Computed values

N1 O1 P1 Th2 (space group P3m1), at 300 K by r²SCAN => wavenumber below which modes carry 50% of the heat in a polycrystal with 100 nm grains 81 cm-1, wavenumber below which modes carry 90% of the heat in a polycrystal with 100 nm grains 157 cm-1
Se8 Sn3 Te1 (space group R-3m), at 300 K by r2SCAN+rVV10 => wavenumber below which modes carry 50% of the heat in a polycrystal with 100 nm grains 44 cm-1, wavenumber below which modes carry 90% of the heat in a polycrystal with 100 nm grains 106 cm-1
As1 Ca2 Mg1 Sb1 (space group Cmc2_1), at 600 K by r2SCAN+rVV10 => wavenumber below which modes carry 50% of the heat in a polycrystal with 100 nm grains 56 cm-1, wavenumber below which modes carry 90% of the heat in a polycrystal with 100 nm grains 126 cm-1
SnP2O7 (space group P21/c), at 600 K by r²SCAN => wavenumber below which modes carry 50% of the heat in a polycrystal with 100 nm grains 86 cm-1, wavenumber below which modes carry 90% of the heat in a polycrystal with 100 nm grains 487 cm-1